r²SCAN predicts that LaP₅ (lanthanum pentaphosphide) (P2₁/m) has a lattice vibrational entropy at 50 K of 16.8 J/(mol K), a lattice vibrational entropy at 100 K of 50.4 J/(mol K), a lattice vibrational entropy at 200 K of 112.2 J/(mol K), a lattice vibrational entropy at 298 K of 160.2 J/(mol K), a lattice vibrational entropy at 600 K of 256.2 J/(mol K) and a lattice vibrational entropy at 1000 K of 330.6 J/(mol K).